{"compound": "FeNiP", "space_group": "Pnma", "system": "double counting: fixed, kelvin: 300", "method": "PBEsol+DMFT at 300 K with a fixed double counting", "magnetic ions' share of the states at the poorer edge of the gap by DMFT, taken as 0 if there is no gap or a wide band sets it [%]": 0.0}